Simulation summary

Q: What does PBEsol+DMFT give for Co4PtNi4 (I4/mmm)?
A: The electronic specific-heat coefficient γ is 192.78 mJ/(mol K²).

Q: What does PBEsol+DMFT give for Fe4IrGa5 (P4/mmm)?
A: The electronic specific-heat coefficient γ is 51.83 mJ/(mol K²).

Q: What does PBEsol+DMFT give for MgTi2O4 (Cmcm) (+3% (001) biaxial strain)?
A: The electronic specific-heat coefficient γ is 9.975 mJ/(mol K²).

Task: estimate the PBEsol+DMFT result for PtRu3 (Pm-3m) (cell parameters taken from PtCu3).
Answer: electronic specific-heat coefficient γ 10.496 mJ/(mol K²)

Task: estimate the PBEsol+DMFT result for Mo2Al3 (I4/mmm) (4.5 GPa).
Answer: electronic specific-heat coefficient γ 6.640 mJ/(mol K²)

Task: estimate the PBEsol+DMFT result for SrNi2P2 (I4/mmm) ((110) biaxial strain, ε∥ = +2.4%, ε⊥ = 0).
Answer: electronic specific-heat coefficient γ 8.410 mJ/(mol K²)

Task: estimate the PBEsol+DMFT result for Cd2SnCuO4 (Imm2) (remark: doubtful: the result may have an error that comes from the set-up or the analysis).
Answer: electronic specific-heat coefficient γ 6.888 mJ/(mol K²)

Q: What does PBEsol+DMFT give for Hf2V3Ni (R-3m) (cell parameters taken from Ta2V3Ni)?
A: The electronic specific-heat coefficient γ is 16.308 mJ/(mol K²).

Task: estimate the PBEsol+DMFT result for α-VIr (Cmmm).
Answer: electronic specific-heat coefficient γ 4.724 mJ/(mol K²)

Q: What does PBEsol+DMFT give for YZr2Pt2Rh (I4mm)?
A: The electronic specific-heat coefficient γ is 11.514 mJ/(mol K²).

Q: What does PBEsol+DMFT give for Co2NiAl (P4/mmm) (at 6 GPa)?
A: The electronic specific-heat coefficient γ is 46.20 mJ/(mol K²).

Task: estimate the PBEsol+DMFT result for MoS2 (R-3m).
Answer: electronic specific-heat coefficient γ 3.228 mJ/(mol K²)

Q: What does PBEsol+DMFT give for IrCo2Pt (100) (P4/nmm) (film 5.6 angstroms in thickness)?
A: The electronic specific-heat coefficient γ is 57.16 mJ/(mol K²).

Q: What does PBEsol+DMFT give for NiSbO4 (I4_1md) (cell parameters taken from NiPO4)?
A: The electronic specific-heat coefficient γ is 21.042 mJ/(mol K²).

Q: What does PBEsol+DMFT give for Zr3NbGa2C2 (P3m1)?
A: The electronic specific-heat coefficient γ is 7.128 mJ/(mol K²).

Q: What does PBEsol+DMFT give for Hf2NiAsP (10-10) (P6_3/mmc) (film 6.5 angstroms in thickness)?
A: The electronic specific-heat coefficient γ is 3.500 mJ/(mol K²).